{"formula": "tetragonal BiOBr", "xc": "r2SCAN", "unit cell volume (Z = 2) [Å³]": 131.0, "volume per atom [Å³]": 21.84}
{"formula": "Rb4Ca3CdCl12", "sg": "#229", "xc": "LDA", "conventional cell volume (40 atoms) [Å³]": 1117}
{"formula": "La2Cu2SbP", "sg": "#187", "xc": "PET-OMat-S (machine-learned potential)", "cell volume V [Å³]": 135.2, "number of formula units Z": 1}
{"formula": "CuAl4", "sg": "#166", "xc": "LDA", "unit cell volume (hexagonal axes) [Å³]": 218.4, "number of formula units Z": 3}
{"formula": "Zr6Sn2O", "sg": "#128", "xc": "r2SCAN", "unit-cell volume [Å³]": 361.3, "number of atoms in the cell": 18, "volume per atom [Å³]": 20.07}
{"formula": "Si5GeSn4", "sg": "#160", "xc": "r2SCAN", "unit cell volume (hexagonal axes) [Å³]": 780.0, "number of atoms in the cell": 30, "volume per atom [Å³]": 26.00}
{"formula": "Mg3HgTeSe3", "sg": "Imm2", "xc": "PET-OMat-S (machine-learned potential)", "volume of the conventional unit cell [Å³]": 945.4, "number of formula units Z": 4}
{"formula": "MnV4O5", "sg": "#194", "xc": "r2SCAN+U", "unit cell volume [Å³]": 204.4, "number of formula units Z": 2, "volume per atom [Å³]": 10.22}
{"formula": "Pd3HfSe5", "sg": "#146", "xc": "r2SCAN", "unit cell volume (hexagonal axes, Z = 3) [Å³]": 536.2}
{"formula": "TiAuAl", "sg": "#216", "xc": "EAM (force field)", "volume of the conventional unit cell [Å³]": 249.0, "number of atoms in the cell": 12, "volume per atom [Å³]": 20.75}
{"formula": "TaNS", "sg": "P21/c", "xc": "MACE-MPA-0 (machine-learned potential)", "volume of the conventional unit cell (Z = 4) [Å³]": 168.4}
{"formula": "Zr5WZn2", "sg": "I4/mmm", "xc": "r2SCAN", "cell volume V [Å³]": 312.4, "number of formula units Z": 2}